## Li2SnI6 (P-31m)
r2SCAN shifted to the HSE06 gap + spin-orbit coupling results
calculated onset above band gap: 0.09 eV
onset of direct absorption at 10 per μm: 2.46 eV
direct absorption at 589 nm: 8.5 per μm
efficiency of an ideal solar cell 0.5 μm thick by direct absorption: 29.5 %

## LiScUSe4 (Imma)
r2SCAN+rVV10 shifted to the HSE06 gap results
calculated onset above band gap: 0.01 eV
onset of direct absorption at 10 per μm: 2.37 eV
direct absorption at 589 nm: 2.0 per μm
efficiency of an ideal solar cell 0.5 μm thick by direct absorption: 20.2 %

## MgHg2CdSe4 (I-42m)
r2SCAN+rVV10 shifted to the HSE06 gap results
calculated onset above band gap: 0.04 eV
onset of direct absorption at 10 per μm: 2.49 eV
direct absorption at 589 nm: 7.6 per μm
efficiency of an ideal solar cell 0.5 μm thick by direct absorption: 31.7 %

## KBa2IrO4 (I4/mmm)
r2SCAN shifted to the HSE06 gap results
calculated onset above band gap: 0.37 eV
onset of direct absorption at 10 per μm: 2.86 eV
direct absorption at 589 nm: 0.018 per μm
efficiency of an ideal solar cell 0.5 μm thick by direct absorption: 10.6 %

## grumiplucite (Bi2HgS4)
r2SCAN+rVV10 shifted to the HSE06 gap results
calculated onset above band gap: 0.51 eV
onset of direct absorption at 10 per μm: 2.71 eV
direct absorption at 589 nm: 0.13 per μm
efficiency of an ideal solar cell 0.5 μm thick by direct absorption: 13.7 %

## Tl2VTe3O12 (R-3m)
r2SCAN shifted to the HSE06 gap results
calculated onset above band gap: 0.15 eV
onset of direct absorption at 10 per μm: 3.24 eV
direct absorption at 589 nm: 0.00 per μm
efficiency of an ideal solar cell 0.5 μm thick by direct absorption: 7.5 %

## Nb2Ir2InBi (I-42d)
r2SCAN shifted to the HSE06 gap results
calculated onset above band gap: 0.42 eV
onset of direct absorption at 10 per μm: 1.91 eV
direct absorption at 589 nm: 28 per μm
efficiency of an ideal solar cell 0.5 μm thick by direct absorption: 22.6 %

## RhOF (Pmmn)
r2SCAN+rVV10 shifted to the HSE06 gap results
calculated onset above band gap: 0.00 eV
onset of direct absorption at 10 per μm: 2.13 eV
direct absorption at 589 nm: 0.00 per μm
efficiency of an ideal solar cell 0.5 μm thick by direct absorption: 20.5 %

## ZnMnRuO6 (P42nm)
r2SCAN+U shifted to the HSE06 gap results
calculated onset above band gap: 0.05 eV
onset of direct absorption at 10 per μm: 1.29 eV
direct absorption at 589 nm: 36 per μm
efficiency of an ideal solar cell 0.5 μm thick by direct absorption: 31.5 %

## Tl2Cr2TiSe6 (C2/m)
r2SCAN+rVV10 shifted to the HSE06 gap results
calculated onset above band gap: 0.23 eV
onset of direct absorption at 10 per μm: 1.28 eV
direct absorption at 589 nm: 27 per μm
efficiency of an ideal solar cell 0.5 μm thick by direct absorption: 22.7 %

## MoFe2P12 (Pbcn)
r2SCAN shifted to the HSE06 gap results
calculated onset above band gap: 0.56 eV
onset of direct absorption at 10 per μm: 2.00 eV
direct absorption at 589 nm: 13 per μm
efficiency of an ideal solar cell 0.5 μm thick by direct absorption: 13.6 %

## K4Tl3ScO8 (R-3m)
r2SCAN shifted to the HSE06 gap results
calculated onset above band gap: 0.66 eV
onset of direct absorption at 10 per μm: 3.62 eV
direct absorption at 589 nm: 0.00 per μm
efficiency of an ideal solar cell 0.5 μm thick by direct absorption: 5.2 %

## BaCd2O3 (Pmmn)
r2SCAN shifted to the HSE06 gap results
calculated onset above band gap: 0.81 eV
onset of direct absorption at 10 per μm: 3.66 eV
direct absorption at 589 nm: 0.00 per μm
efficiency of an ideal solar cell 0.5 μm thick by direct absorption: 7.3 %

## CsPuTaO6 (Imma)
r2SCAN shifted to the HSE06 gap results
calculated onset above band gap: 0.18 eV
onset of direct absorption at 10 per μm: 3.52 eV
direct absorption at 589 nm: 0.00 per μm
efficiency of an ideal solar cell 0.5 μm thick by direct absorption: 7.0 %

## C16H20N2O8 (P-1)
r2SCAN+rVV10 shifted to the HSE06 gap results
calculated onset above band gap: 0.18 eV
onset of direct absorption at 10 per μm: 2.84 eV
direct absorption at 589 nm: 0.00 per μm

## Ca5SnSe6 (C2/m)
r2SCAN+rVV10 shifted to the HSE06 gap results
calculated onset above band gap: 0.56 eV
onset of direct absorption at 10 per μm: 3.58 eV
direct absorption at 589 nm: 0.00 per μm
efficiency of an ideal solar cell 0.5 μm thick by direct absorption: 3.1 %